First-principles data

| Compound | Space group | System | Functional | Result |
|---|---|---|---|---|
| Ba2Ir2S5 | Pca21 | - | PET-MAD, harmonic, on a structure that the potential relaxed and DFT didn't | first phononic band gap edge ratio from a machine-learned interatomic potential (upper/lower, 1 when there is no gap) 1.02; zero-point vibrational energy (ZPVE) from a machine-learning interatomic potential 39.0 meV per atom; S_vib (298 K, MLIP) 271.8 J/(mol K) |
| BiScSnO5 | P21/c | - | PET-MAD, harmonic, on a structure that the potential relaxed and DFT didn't | first phononic band gap edge ratio from a machine-learned interatomic potential (upper/lower, 1 when there is no gap) 1; zero-point vibrational energy (ZPVE) from a machine-learning interatomic potential 61.6 meV per atom; S_vib (298 K, MLIP) 167.2 J/(mol K) |
| CuGaGeP3 | C2 | - | a learned potential, harmonic, on a structure that the potential relaxed and DFT didn't | first phononic band gap edge ratio from a machine-learned interatomic potential (upper/lower, 1 when there is no gap) 1.05; zero-point vibrational energy (ZPVE) from a machine-learning interatomic potential 45.8 meV per atom; S_vib (298 K, MLIP) 157.8 J/(mol K) |
| In3AsS2 | Pmn21 | - | a learned potential, harmonic, on a structure that the potential relaxed and DFT didn't | first phononic band gap edge ratio from a machine-learned interatomic potential (upper/lower, 1 when there is no gap) 1.05; zero-point vibrational energy (ZPVE) from a machine-learning interatomic potential 31.8 meV per atom; S_vib (298 K, MLIP) 216.0 J/(mol K) |
| BaAu13 | Fm-3c | element: Ba | a learned potential, harmonic, on a structure that the potential relaxed and DFT didn't | first phononic band gap edge ratio from a machine-learned interatomic potential (upper/lower, 1 when there is no gap) 1; zero-point vibrational energy (ZPVE) from a machine-learning interatomic potential 17.1 meV per atom; S_vib (298 K, MLIP) 676 J/(mol K); barium phonon band centre from a machine-learned interatomic potential 63 1/cm; single-axis rms vibrational amplitude of barium at 298 K with a machine learning interatomic potential 0.123 Å |
| Fe3CrV4O16 | P2/m | - | a learned potential, harmonic, on a structure that the potential relaxed and DFT didn't | first phononic band gap edge ratio from a machine-learned interatomic potential (upper/lower, 1 when there is no gap) 1.18; zero-point vibrational energy (ZPVE) from a machine-learning interatomic potential 76.4 meV per atom; S_vib (298 K, MLIP) 403 J/(mol K) |
| Mg2WFe | P4/nmm | - | PET-OMat, harmonic, on a structure that the potential relaxed and DFT didn't | first phononic band gap edge ratio from a machine-learned interatomic potential (upper/lower, 1 when there is no gap) 1; zero-point vibrational energy (ZPVE) from a machine-learning interatomic potential 30.6 meV per atom; S_vib (298 K, MLIP) 131.6 J/(mol K) |
| SrAlNbO5 | C2/c | - | a learned potential, harmonic, on a structure that the potential relaxed and DFT didn't | first phononic band gap edge ratio from a machine-learned interatomic potential (upper/lower, 1 when there is no gap) 1.08; zero-point vibrational energy (ZPVE) from a machine-learning interatomic potential 72.9 meV per atom; S_vib (298 K, MLIP) 147.2 J/(mol K) |
| K2CuAs | Cmcm | - | a learned potential, harmonic, on a structure that the potential relaxed and DFT didn't | first phononic band gap edge ratio from a machine-learned interatomic potential (upper/lower, 1 when there is no gap) 1.26; zero-point vibrational energy (ZPVE) from a machine-learning interatomic potential 22.3 meV per atom; S_vib (298 K, MLIP) 167.2 J/(mol K) |
| K2MnF6 | Fm-3m | - | a learned potential, harmonic, on a structure that the potential relaxed and DFT didn't | first phononic band gap edge ratio from a machine-learned interatomic potential (upper/lower, 1 when there is no gap) 1.33; zero-point vibrational energy (ZPVE) from a machine-learning interatomic potential 51.1 meV per atom; S_vib (298 K, MLIP) 251.1 J/(mol K) |
| GeSb2Se6 | P-1 | - | PET-MAD, harmonic, on a structure that the potential relaxed and DFT didn't | first phononic band gap edge ratio from a machine-learned interatomic potential (upper/lower, 1 when there is no gap) 1.04; zero-point vibrational energy (ZPVE) from a machine-learning interatomic potential 23.4 meV per atom; S_vib (298 K, MLIP) 385.2 J/(mol K) |
| TaFe2Rh | P4/mmm | - | PET-OMat, harmonic, on a structure that the potential relaxed and DFT didn't | first phononic band gap edge ratio from a machine-learned interatomic potential (upper/lower, 1 when there is no gap) 1; zero-point vibrational energy (ZPVE) from a machine-learning interatomic potential 32.2 meV per atom; S_vib (298 K, MLIP) 130.0 J/(mol K) |
| Nb2Ge | Fddd | - | a learned potential, harmonic, on a structure that the potential relaxed and DFT didn't | first phononic band gap edge ratio from a machine-learned interatomic potential (upper/lower, 1 when there is no gap) 1; zero-point vibrational energy (ZPVE) from a machine-learning interatomic potential 34.6 meV per atom; S_vib (298 K, MLIP) 91.2 J/(mol K) |
| AgCdBeInTe4 | I-4 | - | a learned potential, harmonic, on a structure that the potential relaxed and DFT didn't | first phononic band gap edge ratio from a machine-learned interatomic potential (upper/lower, 1 when there is no gap) 1.09; zero-point vibrational energy (ZPVE) from a machine-learning interatomic potential 27.5 meV per atom; S_vib (298 K, MLIP) 330.4 J/(mol K) |
| PbW2O8 | P2/c | - | a learned potential, harmonic, on a structure that the potential relaxed and DFT didn't | first phononic band gap edge ratio from a machine-learned interatomic potential (upper/lower, 1 when there is no gap) 1.02; zero-point vibrational energy (ZPVE) from a machine-learning interatomic potential 73.4 meV per atom; S_vib (298 K, MLIP) 216 J/(mol K) |
| Y3MoN5 | Pnma | - | PET-MAD, harmonic, on a structure that the potential relaxed and DFT didn't | first phononic band gap edge ratio from a machine-learned interatomic potential (upper/lower, 1 when there is no gap) 1.07; zero-point vibrational energy (ZPVE) from a machine-learning interatomic potential 63.7 meV per atom; S_vib (298 K, MLIP) 190.8 J/(mol K) |
| Ti4RuGe | P-3m1 | - | PET-OMat, harmonic, on a structure that the potential relaxed and DFT didn't | first phononic band gap edge ratio from a machine-learned interatomic potential (upper/lower, 1 when there is no gap) 1; zero-point vibrational energy (ZPVE) from a machine-learning interatomic potential 35.2 meV per atom; S_vib (298 K, MLIP) 179.4 J/(mol K) |
| YNiTiS5 | P3 | - | a learned potential, harmonic, on a structure that the potential relaxed and DFT didn't | first phononic band gap edge ratio from a machine-learned interatomic potential (upper/lower, 1 when there is no gap) 1; zero-point vibrational energy (ZPVE) from a machine-learning interatomic potential 43.0 meV per atom; S_vib (298 K, MLIP) 212.8 J/(mol K) |
| Ba3YWAs5 | P-1 | - | PET-MAD, harmonic, on a structure that the potential relaxed and DFT didn't | first phononic band gap edge ratio from a machine-learned interatomic potential (upper/lower, 1 when there is no gap) 1.07; zero-point vibrational energy (ZPVE) from a machine-learning interatomic potential 23.3 meV per atom; S_vib (298 K, MLIP) 421 J/(mol K) |
| FeTi2P3O12 | R3c | element: Fe | a learned potential, harmonic, on a structure that the potential relaxed and DFT didn't | first phononic band gap edge ratio from a machine-learned interatomic potential (upper/lower, 1 when there is no gap) 1.04; zero-point vibrational energy (ZPVE) from a machine-learning interatomic potential 92.6 meV per atom; S_vib (298 K, MLIP) 279 J/(mol K); iron phonon band centre from a machine-learned interatomic potential 171 1/cm; single-axis rms vibrational amplitude of iron at 298 K with a machine learning interatomic potential 0.086 Å |
| LiGaSe2 | Pna21 | - | a learned potential, harmonic, on a structure that the potential relaxed and DFT didn't | first phononic band gap edge ratio from a machine-learned interatomic potential (upper/lower, 1 when there is no gap) 1.22; zero-point vibrational energy (ZPVE) from a machine-learning interatomic potential 38.1 meV per atom; S_vib (298 K, MLIP) 126.4 J/(mol K) |
| BNSO3F4 | P1 | - | a learned potential, harmonic, on a structure that the potential relaxed and DFT didn't | first phononic band gap edge ratio from a machine-learned interatomic potential (upper/lower, 1 when there is no gap) 1.16; zero-point vibrational energy (ZPVE) from a machine-learning interatomic potential 85.7 meV per atom; S_vib (298 K, MLIP) 271 J/(mol K) |
| CrNbO4 | Pnc2 | - | a learned potential, harmonic, on a structure that the potential relaxed and DFT didn't | first phononic band gap edge ratio from a machine-learned interatomic potential (upper/lower, 1 when there is no gap) 1; zero-point vibrational energy (ZPVE) from a machine-learning interatomic potential 76.0 meV per atom; S_vib (298 K, MLIP) 93.0 J/(mol K) |
| Bi2RuO7 | Cmcm | - | PET-MAD, harmonic, on a structure that the potential relaxed and DFT didn't | first phononic band gap edge ratio from a machine-learned interatomic potential (upper/lower, 1 when there is no gap) 1.05; zero-point vibrational energy (ZPVE) from a machine-learning interatomic potential 59.7 meV per atom; S_vib (298 K, MLIP) 244 J/(mol K) |